Computed values

Formula  Space group  System  Functional  Remark  Result
filled skutterudite GdFe4P12  -  -  DFT (r2SCAN)  -  theoretical band gap 0.0 eV
Sr2V2O7  C2/m  -  DFT (r2SCAN)  -  optical dielectric constant 3.28; ionic contribution to the dielectric constant 5.06; refr. index 1.81; linear birefringence 0.062; sub-bandgap reflectance 0.083; αe 18.6 Å³ per formula unit
Nb-Ni compound NbNi5  F-43m, cubic  -  DFT (r2SCAN)  -  ε″ (interband, 3 eV) 19; ε″ (interband, 5 eV) 8.7
glassy Hf22.3Si9Zr2O66.7  -  -  r2SCAN+rVV10  a learned potential made the glass  mass density (ρ) 7.07 g/cm³
RhBO3  R-3c  -  r2SCAN with spin–orbit coupling  The undoped crystal's own electrons and holes change the coefficient by 10 μV/K or more up to 10¹⁸ per cm³ at 900 K, and the second set's often at heavier doping and lower temperature too. Those values hang on the gap, and on giving electrons and holes the same relaxation time. r2SCAN usually makes a gap too narrow. HSE06 gives these bands a gap of 3.13 eV  intrinsic Seebeck coefficient at 900 K with DOS scattering -674 uV/K
Ge3Al5  Cmmm  -  hybrid DFT (HSE06)  doubtful: it relaxed to a cell whose proportions differ from the given one's by over 8%  enthalpy of formation 0.2 eV per atom
Mg2Rh5SiB2  P4/mbm, tetragonal  -  DFT (r2SCAN)  -  ε″ (interband, 3 eV) 13; ε″ (interband, 5 eV) 7.2
HfNbV  Imma  -  DFT (r2SCAN)  -  nearest-neighbour Nb–V distance 2.66 Å; nearest-neighbour Hf–V distance 3.02 Å
TbNi4P2 (terbium nickel phosphide)  P4_2/mnm, tetragonal  -  DFT (r2SCAN)  -  average partial charge on terbium by Bader partitioning 1.61 e; average partial charge on nickel by Bader partitioning 0.00 e; average partial charge on phosphorus by Bader partitioning -0.81 e
Pd-Cu compound Pd4Cu3  R-3m, rhombohedral  -  DFT (r2SCAN)  -  g(EF) 0.74 per eV per atom
Y16Mg3Ni4Al  R3m  -  DFT (r2SCAN)  -  average partial charge on yttrium by Bader partitioning 0.97 e; average partial charge on magnesium by Bader partitioning -0.63 e; average partial charge on nickel by Bader partitioning -2.53 e; average partial charge on aluminum by Bader partitioning -3.10 e
AuNpO5 (gold neptunium oxide)  C2/m, monoclinic  -  r2SCAN shifted to the HSE06 gap  -  theoretical excess of the optical onset over the energy gap 0.93 eV; direct absorption onset at α = 10 μm⁻¹ 2.88 eV; linear absorption coefficient (direct transitions, 589 nm) 0.00 per μm; ideal solar conversion efficiency of a 0.5 micron thick PV cell without phonon-assisted absorption 7.4 %
Na4Mg(SCN)6  P-31c, trigonal  -  DFT (r2SCAN)  -  one-dimensional r.m.s. amplitude of vibration of sodium atoms at 0 K 0.083 Å; one-dimensional r.m.s. amplitude of vibration of magnesium atoms at 0 K 0.059 Å; one-dimensional r.m.s. amplitude of vibration of carbon atoms at 0 K 0.070 Å; one-dimensional r.m.s. amplitude of vibration of nitrogen atoms at 0 K 0.079 Å; one-dimensional r.m.s. amplitude of vibration of sulfur atoms at 0 K 0.070 Å
Sn2S3Se  P-1, triclinic  two-dimensional (2D) nanosheet, 1 monolayer  HSE06+D3  -  cleaving energy 0.2 J m⁻²
cubic NiAl(110) on top of tetragonal GeO2(110)  -  -  r2SCAN+rVV10  -  d_min (film–substrate) 1.84 Å; interface dipole barrier -1.24 eV
CuAu9In2  P4/mmm  -  DFT (r2SCAN)  -  ħω_p 7.60 eV; Fermi-surface rms average of vF 11.1 ×10⁵ m/s; ρ0λ product 9.83 ×10⁻¹⁶ Ω m²; minimum plasma energy ħω_p 7.34 eV; largest intraband plasma frequency 7.72 eV; product of bulk resistivity and mean free path (ρ0λ) along the optimal axis 9.44 ×10⁻¹⁶ Ω m²
NbCrB (niobium chromium boride)  Pnma, orthorhombic  -  DFT (r2SCAN)  -  real part of the relative permittivity at 633 nm 6.9; Im(ε) at 633 nm 26
amorphous Hf47Zr40Ti13 oxide  -  -  r2SCAN+rVV10  a learned potential made the glass  mass density (ρ) 7.439 g/cm³; modulus of elasticity 152.403 GPa; average cation coordination number 6.565; avg. bond length 2.106 Å; energy of formation -3.657 eV per atom
cesium neodymium tetraphosphate  P2_1, monoclinic  -  DFT (r2SCAN)  -  phonon free energy at 50 K 92 meV atom⁻¹; phonon free energy at 100 K 90 meV atom⁻¹; phonon free energy at 200 K 79 meV atom⁻¹; phonon free energy at 298 K 63 meV atom⁻¹; phonon free energy at 600 K -20 meV atom⁻¹; phonon free energy at 1000 K -180 meV atom⁻¹
Fe-Rh-Co compound Fe3RhCo2  P4/mmm, tetragonal  (1 1 0) face, d_slab = 4.0 Å  PBEsol+SOC  -  theoretical band gap 0.0 eV
Zr5Ni3  P4/mmm  on the lattice of Ti5Ni3  DFT (r2SCAN)  -  lowest optical-branch frequency at the BZ center (negative for an imaginary mode) 62.21 cm⁻¹
Na2RuCl6 (sodium ruthenium chloride)  R-3, rhombohedral  -  PBEsol+DMFT  -  maximum PM-phase persistent d-shell moment 1.792 μ_B; instantaneous d-shell moment (maximum over sites) 2.166 μ_B
TlCoUS3 (thallium cobalt uranium sulfide)  Cmcm, orthorhombic  temp. 300 K  DFT (r2SCAN)  -  wavenumber below which vibrational modes carry 50% of the heat current 68 cm⁻¹; wavenumber below which vibrational modes carry 90% of the heat current 117 cm⁻¹
CaLa3Au2Si2 (calcium lanthanum gold silicide)  P1, triclinic  -  DFT (PBEsol)  -  volume per atom 26 A^3/atom
TlEr2Cu3S5 (thallium erbium copper sulfide)  Cmcm, orthorhombic  -  DFT (r2SCAN)  -  dimensionless Fröhlich coupling strength for electrons 1.48; electron polaron stabilization energy 34 meV; m*_pol (electron) 0.85 m₀; valence-band Fröhlich constant 2.72; Eb (hole polaron) 63 meV; mean LO phonon frequency ωLO 22 meV
glassy Al29.4Si12.6O35.4N22.6  -  -  r2SCAN+rVV10  a learned potential made the glass  harmonic phonon specific heat at 100 K 0.202 kJ/(kg K); harmonic phonon specific heat at 150 K 0.370 kJ/(kg K); harmonic phonon specific heat at 200 K 0.521 kJ/(kg K); harmonic phonon specific heat at 250 K 0.649 kJ/(kg K); harmonic phonon specific heat at 300 K 0.753 kJ/(kg K); harmonic phonon specific heat at 400 K 0.902 kJ/(kg K)
Mg2Zr2NiPtZn2  P-4m2, tetragonal  -  DFT (r2SCAN)  -  bare intraband plasma frequency ħω_p 3.13 eV; lowest volume plasmon energy Ep 13.49 eV; αs (opaque sample) 45 %; VLT (10 nm film) 27 %; bandwidth of hyperbolic dispersion 0.00 eV; mean interband ε″ (800–2500 nm) 37
CsMnInCl6 (cesium manganese indium chloride)  P312, trigonal  -  r2SCAN+U+rVV10  -  TCW -1.5 K
CaLuCuSeS2  Cmcm, orthorhombic  -  DFT (r2SCAN)  -  size of the Lu NMR quadrupolar coupling CQ 699 MHz; highest zero-field quadrupole resonance frequency of the Lu nuclei 148 MHz; electric field gradient Vzz at Cu 2.47 ×10²¹ V/m²; EFG asymmetry parameter η at the Cu site 0.45; size of the Cu NMR quadrupolar coupling CQ 13.2 MHz; highest zero-field quadrupole resonance frequency of the Cu nuclei 6.80 MHz
NaVMo2O8 (sodium vanadium molybdenum oxide)  C2/m, monoclinic  -  r2SCAN+U  -  theoretical minimum direct energy gap 1.37 eV
NbSeO5  P1, triclinic  -  r2SCAN+rVV10 and r2SCAN  -  dimensionless Fröhlich coupling strength for electrons 4.62; electron polaron stabilization energy 329 meV; m*_pol (electron) 10 m₀; valence-band Fröhlich constant 5.38; Eb (hole polaron) 390 meV; mean LO phonon frequency ωLO 67 meV
InAlN2 (indium aluminum nitride)  R3m, rhombohedral  -  hybrid DFT (HSE06)  -  lowest optical-branch frequency at the BZ center (negative for an imaginary mode) 67.85 cm⁻¹